Task: estimate the r2SCAN+rVV10 result for a film of RuSb₂ (110) on GaAs (110).
Answer: ideal work of separation 0.846 J/m^2, shortest interatomic distance across the interface 2.55 Å and interfacial dipole -0.360 eV